Q: What does MACE-MPA-0 (machine-learned potential) give for Cu2ZnIn2Se2S3 (space group Cm)?
A: The cell volume is 458.4 Å³ and the number of atoms in the cell is 20.

Q: What does LDA give for wurtzite CdS (space group P63mc)?
A: The cell volume is 94.71 Å³ and the number of atoms in the cell is 4.

Task: estimate the r2SCAN result for RbY3F10 (space group Fm-3m).
Answer: cell volume (112 atoms) 1557 Å³

Task: estimate the r2SCAN+rVV10 result for Li3Y3NpTe8 (space group R-3m).
Answer: cell volume (hexagonal axes) 1365 Å³, number of formula units Z 3 and volume per atom 30.34 Å³

Task: estimate the PBE result for Zr2NbO6 (space group P-3m1).
Answer: cell volume 97.49 Å³, number of atoms in the cell 9 and volume per atom 10.83 Å³

Q: What does PBE give for TiPtSi2 (space group Pmn21)?
A: The cell volume (Z = 2) is 116.9 Å³.

Q: What does PET-OMat-S (machine-learned potential) give for Ta3W2Si3 (space group Imm2)?
A: The cell volume is 257.2 Å³ and the number of formula units Z is 2.

Task: estimate the PET-MAD-S 1.6 (machine-learned potential) result for CsCl-type PbS.
Answer: cell volume (2 atoms) 47.98 Å³

Q: What does r2SCAN+D4 give for Se2Cl2 (space group Pbcn)?
A: The cell volume (16 atoms) is 462.9 Å³.

Q: What does PBEsol give for CaLa2Te4 (space group I-42d)?
A: The cell volume (Z = 4) is 860.4 Å³ and the volume per atom is 30.73 Å³.

Task: estimate the r2SCAN result for Li3(SO4)Cl (space group P4/nmm).
Answer: cell volume (18 atoms) 200.2 Å³

Q: What does r2SCAN give for 2H-GaP?
A: The cell volume is 81.02 Å³, the number of atoms in the cell is 4 and the volume per atom is 20.25 Å³.

Q: What does HSE06 give for BaNa2GeSSe3 (space group Cmm2)?
A: The cell volume (32 atoms) is 874.6 Å³.

Q: What does LDA give for Pt2Cu (space group I4/mmm)?
A: The cell volume is 81.61 Å³ and the number of formula units Z is 2.

Task: estimate the r2SCAN+rVV10 result for CdFe2Se4 (space group P222).
Answer: cell volume (Z = 1) 182.1 Å³

Task: estimate the PBEsol+D3(BJ) result for Ga5P2As2Sb (space group C2).
Answer: cell volume (20 atoms) 447.1 Å³ and volume per atom 22.35 Å³

Q: What does PBE+D3(BJ) give for Li2TaNbAs2Cl2 (space group P-6m2)?
A: The cell volume is 390.9 Å³ and the number of atoms in the cell is 24.

Q: What does MACE-MPA-0 (machine-learned potential) give for Gd2GaAlO6 (space group C2/m)?
A: The cell volume is 240.4 Å³ and the number of formula units Z is 2.

Q: What does r2SCAN give for Ca10(CO3)(PO4)6 (space group P1)?
A: The cell volume is 542.5 Å³ and the number of formula units Z is 1.

Task: estimate the r2SCAN+U result for LiCrSi2O6 pyroxene (space group C2/c).
Answer: cell volume 408.4 Å³ and number of atoms in the cell 40

Task: estimate the r2SCAN result for NaMn4CoBi4 (space group C2/m).
Answer: cell volume (Z = 2) 454.6 Å³ and volume per atom 22.73 Å³

Q: What does Stillinger-Weber (force field) give for ordered Hg0.75Zn0.25Se (space group Amm2)?
A: The cell volume is 427.4 Å³, the number of atoms in the cell is 16 and the volume per atom is 26.71 Å³.

Task: estimate the PBEsol result for RbAsF4 (space group C2).
Answer: cell volume 227.2 Å³ and number of atoms in the cell 12

Task: estimate the r2SCAN+rVV10 result for Ba3LaV3O12 (space group Cm).
Answer: cell volume (76 atoms) 1159 Å³

Task: estimate the r2SCAN result for CsNaAg2Se2 (space group P-3m1).
Answer: cell volume 160.9 Å³, number of formula units Z 1 and volume per atom 26.82 Å³

Q: What does r2SCAN+D3(BJ)-ATM give for high-temperature hexagonal BaAl2O4?
A: The cell volume is 206.9 Å³, the number of formula units Z is 2 and the volume per atom is 14.78 Å³.

Q: What does PBEsol give for Hf3Ti2C5 (space group Immm)?
A: The cell volume is 226.7 Å³ and the number of formula units Z is 2.

Task: estimate the PET-OMat-S (machine-learned potential) result for MoCrC2Se2 (space group P2/m).
Answer: cell volume (6 atoms) 88.60 Å³

Task: estimate the PBEsol result for Ba2CoZnN (space group P4/mmm).
Answer: cell volume (Z = 1) 113.4 Å³ and volume per atom 22.69 Å³

Q: What does MACE-MPA-0 (machine-learned potential) give for AgGaSe2 (space group P-4m2)?
A: The cell volume (4 atoms) is 103.2 Å³.

Task: estimate the PBE+D3(BJ) result for Cu2PF (space group P-4m2) (remark: doubtful: it relaxed to a cell whose proportions differ from the given one's by over 8%).
Answer: cell volume 54.25 Å³, number of atoms in the cell 4 and volume per atom 13.56 Å³

Task: estimate the PET-OMat-S (machine-learned potential) result for RbCdSbBr5Cl (space group P1).
Answer: cell volume 350.6 Å³, number of formula units Z 1 and volume per atom 38.95 Å³